Calculations on Fe5Ga2Sn (I4/mmm) with MACE-MPA-0 (machine-learned potential) (remark: doubtful: it relaxed to a cell whose proportions differ from the given one's by over 8%) yield a unit cell volume of 212.1 Å³, a number of atoms in the cell of 16 and a volume per atom of 13.26 Å³.
Calculations on La4CO3 (P2/c) with DFT (r2SCAN) yield a volume of the conventional unit cell (16 atoms) of 289.3 Å³.
Calculations on Pt6SrP2 (Pa-3) with DFT (r2SCAN) yield a conventional cell volume (36 atoms) of 617.8 Å³.
Calculations on ZnIr2Mg3Si2 (P3m1) with DFT (r2SCAN) yield a volume of the unit cell of 128.3 Å³, a number of atoms in the cell of 8 and a volume per atom of 16.03 Å³.
With DFT (r2SCAN), we obtain for PdAg2 (I4/mmm) a unit cell volume of 98.38 Å³, a number of formula units Z of 2 and a volume per atom of 16.40 Å³.
Calculations on fcc lanthanum metal with rSCAN yield a volume of the conventional unit cell of 148.0 Å³ and a number of atoms in the cell of 4.
With optB88-vdW, we obtain for TiSi (Cmmm) a unit-cell volume (Z = 2) of 59.05 Å³ and a volume per atom of 14.76 Å³.
Calculations on AgGaNBr (R3m) with DFT (r2SCAN) yield a cell volume (hexagonal axes) of 207.0 Å³ and a number of formula units Z of 3.